At the r²SCAN with HSE06 band edges level, interstitial Cd in CdZnS2 in Pmc21 (in the growth that favours it most) (remark: further charges may be stable) shows a defect formation energy at the valence band maximum (q = +2) of -1.04 eV, a defect formation energy at the valence band maximum (q = +1) of 0.87 eV and a defect formation energy at the valence band maximum (q = 0) of 2.93 eV. At the r²SCAN level, hexagonal CoCu3 in P-6m2 (remark: the magnetic order is undecided) shows a highest magnetic moment on any atom of 1.95 μ_B, a magnetization of 0.00 T, a modulus of the electron spin polarization P(E_F) of 0.00 % and a ferromagnetic stabilization energy relative to the lowest competing magnetic order of -3 meV per magnetic atom. At the r²SCAN+rVV10 level, Amm2 BaTiO3(010) on Immm Sr2PdO3(001) shows a work of separation per unit area of 0.73 J m⁻², a minimum distance across the interface d_min of 2.40 Å and an interface dipole barrier of 0.92 eV. According to r²SCAN, Rb2TlTaO4 in I-4 has a CBM effective mass of 0.96 m0. According to r²SCAN, orthorhombic KNaGeO3 in Pna2_1 has a largest linear electro-optic coefficient of 1.28 pm/V, a maximum n³r of 5.70 pm/V and a highest n³r normalized by the relative permittivity in the field direction of 0.70 pm/V. According to a dielectric-dependent hybrid+SOC, the BaTiO3/Na0.5K0.5SbO3 heterojunction, strained to SrTiO3 (001) has a valence-band offset (BaTiO3 minus Na0.5K0.5SbO3) of 0.927 eV, a calculated band gap of BaTiO3 of 3.203 eV and a calculated band gap of Na0.5K0.5SbO3 of 2.540 eV. At the r²SCAN+rVV10 level, tetragonal Ba2S3 in I4_1md shows an average linear thermal expansion coefficient at 100 K of 16.1 ×10⁻⁶ K⁻¹, an average linear thermal expansion coefficient at 200 K of 19.6 ×10⁻⁶ K⁻¹, an average linear thermal expansion coefficient at 300 K of 20.0 ×10⁻⁶ K⁻¹, an average linear thermal expansion coefficient at 400 K of 21.0 ×10⁻⁶ K⁻¹ and an average linear thermal expansion coefficient at 500 K of 21.0 ×10⁻⁶ K⁻¹. At the r²SCAN level, orthorhombic Sc5NiPd2 in Pbam shows an ε_2 at 3 eV excluding the intraband (Drude) term of 11 and an ε_2 at 5 eV excluding the intraband (Drude) term of 7.3. At the GGA-PBEsol level, orthorhombic SrTcO3 in Pnma shows a volume of 12.1 Å³ per atom. At the r²SCAN level, orthorhombic LaRh2P in Cmcm shows a ⟨q_Bader⟩(La) of 1.54 e, a ⟨q_Bader⟩(Rh) of -0.58 e and a ⟨q_Bader⟩(P) of -0.37 e. At the r²SCAN+U level, orthorhombic V2O2(AsO4) in P2_12_12_1 shows a mean V Bader volume of 7.5 Å3, a mean As Bader volume of 7.5 Å3 and a mean O Bader volume of 12.8 Å3. According to r²SCAN, tetragonal LaScTiIr2 in I-4m2 has a density of electronic states at ε_F of 0.78 per eV per atom. At the r²SCAN level, AgPdGaF6 in P42nm shows an electron effective mass along the c axis of 32 m0. According to r²SCAN+rVV10, tetragonal Li2SrF4 in I-4 has a volumetric mass density of 3.34 g/cm3, an E_hull (compound itself excluded from the hull) of 126 meV per atom and a cohesive energy (E_coh) of 4.79 eV atom⁻¹. According to r²SCAN+rVV10, tetragonal InSn2Bi in I-42d has a tin 5p occupation number per atom of 2.5, a Sn 5p-band center vs. E_F (occupied states) of -2.69 eV, a bismuth 6s occupation number per atom of 1.7, a Bi 6s-band center vs. E_F (occupied states) of -11.49 eV, a bismuth 6p occupation number per atom of 3.2 and a Bi 6p-band center vs. E_F (occupied states) of -3.01 eV. According to r²SCAN, Bi4Pd6O19 in I23 has a principal component of the electric field gradient at the bismuth site of 4.73 ×10²¹ V/m², a η_Q(Bi) of 0.00, a magnitude of e²qQ/h at the Bi site of 48.3 MHz and a highest Bi NQR frequency of 8.04 MHz.